{"compound": "CsY5S8", "space_group": "C2/m", "method": "r2SCAN+rVV10", "elastic stiffness constant C44 [GPa]": 21.9, "elastic stiffness constant C55 [GPa]": 22.9, "elastic stiffness constant C66 [GPa]": 22.9, "elastic stiffness constant C15 [GPa]": 3.7, "elastic stiffness constant C25 [GPa]": 6.1, "elastic stiffness constant C35 [GPa]": 17.2}
{"compound": "Fe₁₃Co₃", "space_group": "P4/mmm, No. 123", "system": "(112) slab", "method": "r2SCAN", "surface energy per unit area [J m-2]": 2.75}
{"compound": "BaIrInSn", "space_group": "R3m", "method": "r2SCAN", "incompressibility [GPa]": 62}
{"compound": "Hf₃NbIn₂", "space_group": "Cmmm, No. 65", "method": "r2SCAN", "average Bader volume of Hf [Å³]": 18.0, "average Bader volume of Nb [Å³]": 21.7, "average Bader volume of In [Å³]": 24.9}
{"compound": "NiRh2Se2", "space_group": "Ibam", "method": "r2SCAN", "imaginary part of the interband dielectric function at 0.5 eV": 54, "imaginary part of the interband dielectric function at 0.75 eV": 57, "imaginary part of the interband dielectric function at 1 eV": 36, "imaginary part of the interband dielectric function at 1.25 eV": 36, "imaginary part of the interband dielectric function at 1.5 eV": 37, "imaginary part of the interband dielectric function at 2 eV": 27}
{"compound": "Cu₄MnTe₄", "space_group": "I4̄2m, No. 121", "method": "r2SCAN", "magnetization [T]": 0.20, "spin polarization at the Fermi level [%]": 31}
{"compound": "RuIrNi₂Si₈", "space_group": "P4/mmm, No. 123", "method": "r2SCAN", "calculated band gap [eV]": 0.00}
{"compound": "MnPd₅S", "space_group": "P4/mmm, No. 123", "method": "r2SCAN", "incompressibility [GPa]": 156}
{"compound": "HgCd₂Te₂S", "space_group": "Cmc2₁, No. 36", "method": "G0W0 from r2SCAN (with r2SCAN's spin-orbit coupling added)", "calculated minimum direct band gap (G0W0+SOC) [eV]": 1.14, "calculated offset of the smallest direct gap above the band gap in G0W0 with SOC [eV]": 0.00}
{"compound": "TaSi₂", "space_group": "P3₂12, No. 153", "system": "Pd atom occupying a Ta lattice site, 1 out of 9", "method": "optPBE-vdW", "remark": "doubtful: the average over energy may be far from the value at the Fermi level itself, and can even change the other way", "average DOS within approximately ±0.4 eV of the Fermi level [states/eV per atom]": 0.319}
{"compound": "MgZn3S4", "space_group": "I-42m", "system": "Li on Mg's site", "method": "r2SCAN with HSE06 band edges", "number of unpaired electrons in the +1 charge state": 0.00, "number of unpaired electrons in the 0 charge state": 1, "number of unpaired electrons in the -1 charge state": 0.00}
{"compound": "CaTlBi2", "space_group": "P4/mmm", "method": "r2SCAN+rVV10", "rigidity modulus [GPa]": 16, "Young's modulus [GPa]": 42}